Simulation summary

With r²SCAN, we obtain for AlScSr<sub>2</sub>O<sub>5</sub> [Ima2, No. 46] a unit cell volume (36 atoms) of 494.6 Å³.
Calculations on PtB<sub>3</sub> [P-6m2, No. 187] with r²SCAN+SOC yield a unit cell volume (Z = 1) of 35.46 Å³.